First-principles data

Q: What does DFT (r2SCAN) give for tetragonal HfPt2 (space group I4/mmm)?
A: The net spin moment is 0.00 μ_B/atom.

Task: estimate the DFT (r2SCAN) result for CdIn2SiP4 (space group I-42m).
Answer: ΔE_f -0.33 eV per atom

Q: What does rev-vdW-DF2 give for trigonal CdSb2Br2 (space group P-3m1) (no spin)?
A: The ρ is 5.31 g cm⁻³.

Q: What does anisotropic Eliashberg theory in PBEsol give for orthorhombic hafnium monoboride (space group Cmcm)?
A: The superconducting critical temperature T_c (anisotropic Migdal–Eliashberg) is 0.3 K.
In the lab, HfB (cubic, Fm-3m) shows a superconducting temperature of 3.1 K (extra diffraction lines present).

Task: estimate the r2SCAN+U fit to orders, mean field result for monoclinic cobalt(III) fluoride (space group P21/c) (transition: Néel).
Answer: MFA antiferromagnetic transition temperature T_N by energy-mapping analysis 570 K

Task: estimate the DFT (r2SCAN) result for cubic Sr2TiGeO6 (space group Fm-3m) (on the lattice of Sr2HfGeO6) (remark: doubtful).
Answer: hole effective mass m_h* harmonically averaged over directions 1.142 m_e

Task: estimate the r2SCAN+rVV10 result for monoclinic KSbP2S6 (space group P21).
Answer: ρ 2.83 g cm⁻³, energy relative to competing phases -28 meV/atom and E_coh 3.51 eV per atom

Q: What does DFT (r2SCAN) give for orthorhombic Si6C5Ge (space group Pmm2)?
A: The unit cell dimension b is 9.884 Å, the cell parameter along the c axis is 4.538 Å, the ρ is 3.595 g cm⁻³, the mean nearest-neighbour (NN) spacing is 1.930 Å and the mean interatomic distance between germanium and its 4 nearest neighbouring atoms is 2.313 Å.